Simulation summary

Task: estimate the CHGNet 0.3.0 (machine-learned potential) result for orthorhombic Hf3BN2 (space group Immm).
Answer: unit cell volume (Z = 2) 149.2 Å³

Task: estimate the PBEsol result for cubic NpSn3 (space group Pm-3m).
Answer: cell volume 95.61 Å³ and number of atoms in the cell 4

Task: estimate the LDA result for TaMoS3Te (space group P3m1).
Answer: volume of the unit cell (6 atoms) 114.1 Å³

Q: What does r2SCAN+rVV10 give for orthorhombic Rh5PtAl6 (space group Cmmm)?
A: The cell volume V is 319.9 Å³, the number of atoms in the cell is 24 and the volume per atom is 13.33 Å³.